HgTlInSnI4 (space group Cm); MACE-MPA-0 (machine-learned potential); conventional cell volume 673.2 Å³; number of atoms in the cell 16
CaTiNiPtBi2 (space group I212121); DFT (r2SCAN); cell volume 523.7 Å³; number of atoms in the cell 24
WTiSn2S8 (space group C2/m); HSEsol; cell volume V (24 atoms) 517.9 Å³
CuPt-ordered Ga2PAs; MS0; unit-cell volume (hexagonal axes) 258.9 Å³; number of formula units Z 3
Pb2HfSe4 (space group I4/mmm); DFT-PBEsol; unit cell volume 393.4 Å³; number of formula units Z 2
In4NPSbAs (space group I-4); DFT (LDA); cell volume V 390.5 Å³; number of atoms in the cell 16; volume per atom 24.40 Å³
UCo (space group I2_13); DFT (r2SCAN); unit cell volume 245.1 Å³; number of atoms in the cell 16
W2V3MoCr2 (space group I4mm); MACE-MPA-0 (machine-learned potential); unit cell volume (16 atoms) 224.4 Å³